Calculated properties

C14H19NO5 (#2) by r2SCAN+rVV10 -> average QTAIM charge of C 0.40 e, average QTAIM charge of O -1.18 e, average QTAIM charge of N -1.22 e
Zn4ScCa (#47) by r2SCAN meta-GGA -> interband contribution to ε2 at 3 eV 8.5, interband contribution to ε2 at 5 eV 8.4
Pt6TaTi (#123) by r2SCAN meta-GGA -> principal EFG component Vzz at the Ti site -0.50 ×10²¹ V/m², titanium electric field gradient (EFG) asymmetry parameter 0.00, unsigned quadrupole coupling constant (QCC) of Ti 2.96 MHz, highest ν_NQR(Ti) 0.635 MHz, tantalum electric field gradient (EFG) asymmetry parameter 0.00
Lu2N (#194) by r2SCAN meta-GGA -> theoretical VBM–CBM gap 0.00 eV
Y3PdAgAuIn3 (P-6) by r2SCAN meta-GGA -> nearest-neighbour bond length d(Ag–In) 2.82 Å, nearest-neighbour bond length d(Pd–In) 2.88 Å, nearest-neighbour bond length d(Au–In) 2.93 Å, nearest-neighbour bond length d(Y–Pd) 3.01 Å
Pb4Te2SeS (#10) by r2SCAN+rVV10 -> nearest-neighbour bond length d(Pb–S) 3.02 Å, nearest-neighbour bond length d(Pb–Se) 3.07 Å, nearest-neighbour bond length d(Pb–Te) 3.20 Å
AlScGeO5 (#55) by r2SCAN meta-GGA -> volume per atom 9.9 Å^3/atom
ZnCu2Ba (#59) by r2SCAN meta-GGA -> CIE L* 84, CIELAB a* (+ red, − green) -3, CIELAB yellow-blue coordinate b* 8, CIELAB chroma C* 9
(100)-oriented Ni5O8 surface (#12), 9.0 Å thick layer by r2SCAN meta-GGA (remark: not the ground state) -> total magnetic moment per atom 0.31 μ_B/atom
NpSrNa2F8 (#119) by r2SCAN+U -> ΔE_hull 0.0 meV/atom, mass density 5.04 g/cc
Hf3ZrO8 (C2/m) by r2SCAN meta-GGA -> lowest zone-centre optic mode frequency (negative when imaginary) 84.66 cm-1
In2PtMg8 (#71) by r2SCAN meta-GGA -> unscreened Drude plasma energy 5.27 eV, minimum principal-axis bare plasma energy ħω_p,min 5.02 eV, lowest plasmon energy 11.61 eV, plasmonic quality factor −ε1/ε2 at 633 nm 0.44, solar absorptance of an opaque sample 29 %, luminous transmittance of a 10 nm thick film 13 %
Zn3Zr2Ca (#123) by r2SCAN meta-GGA -> interband contribution to ε2 at 0.5 eV 37, interband contribution to ε2 at 0.75 eV 42, interband contribution to ε2 at 1 eV 24, interband contribution to ε2 at 1.25 eV 25, interband contribution to ε2 at 1.5 eV 28, interband contribution to ε2 at 2 eV 19
MnNiCuO4 (#95) by r2SCAN+U -> shear modulus G 66 GPa, Young's modulus E 176 GPa
Ga2PdY2 (#127) by r2SCAN meta-GGA -> nearest-neighbour Ga–Ga distance 2.60 Å, nearest-neighbour bond length d(Pd–Ga) 2.72 Å, nearest-neighbour bond length d(Y–Ga) 2.90 Å
SrSnO3 (strontium stannate) (#167) by r2SCAN meta-GGA -> ΔE_hull 0.0 meV/atom, cohesive energy per atom 5.19 eV atom⁻¹, mass density 6.37 g/cc, formation energy E_f calculated with spin–orbit coupling (SOC) -2.472 eV atom⁻¹ [experiment: SrSnO3 (orthorhombic, Pnma): density = 6.56 g/cm³ (powder, X-ray density)]